Computed values

[r2SCAN+rVV10 shifted to the HSE06 gap] K3HfS3 in C2/m: refractive index at 589 nm for light polarized at 13° to a = 1.22, nb(589 nm) = 2.04, refractive index (589 nm, 24° from c) = 2.40
[r²SCAN] monoclinic Sc3La2Ge4 in P21/c, no. 14: N_5d(EF) of La in states/(eV·La atom) = 0.72, N_4f(EF) of La in states/(eV·La atom) = 0.083, N_3d(EF) of Sc in states/(eV·Sc atom) = 0.82, N_4s(EF) of Ge in states/(eV·Ge atom) = 0.016, N_4p(EF) of Ge in states/(eV·Ge atom) = 0.27